First-principles data

Task: estimate the DFT (r2SCAN) result for AlNi₁₂Pt₃ [P4/mmm, tetragonal].
Answer: magnetisation μ0M 0.57 T and spin polarisation at the Fermi level -68 %

Q: What does r²SCAN+rVV10 give for GaS₄Ta₄Te₄ [F-43m, cubic]?
A: The magnetisation μ0M is 0.035 T.

Task: estimate the DFT (r2SCAN) result for Rh3Pt5 [I-4m2].
Answer: magnetisation μ0M 0.34 T and spin polarisation at the Fermi level 21 %

Task: estimate the r²SCAN+rVV10 result for Cl₁₅NiTh₆ [Im-3m, cubic].
Answer: magnetisation μ0M 0.017 T and spin polarisation at the Fermi level 97 %

Q: What does DFT (r2SCAN) give for AcNp₂O₈ [C2/m, monoclinic]?
A: The magnetisation μ0M is 0.066 T and the spin polarisation at the Fermi level is 100 %.

Q: What does DFT (r2SCAN) give for Fe₂Mn₄SiSn [P-4m2, tetragonal]?
A: The magnetisation μ0M is 0.028 T and the spin polarisation at the Fermi level is 16 %.

Q: What does DFT (r2SCAN) give for Al₈Fe₄Sc [I4/mmm, tetragonal]?
A: The magnetisation μ0M is 0.42 T and the spin polarisation at the Fermi level is -44 %.

Q: What does r²SCAN+U give for Mg₃₀O₃₂TiZn [P4/mmm, tetragonal]?
A: The magnetisation μ0M is 0.039 T.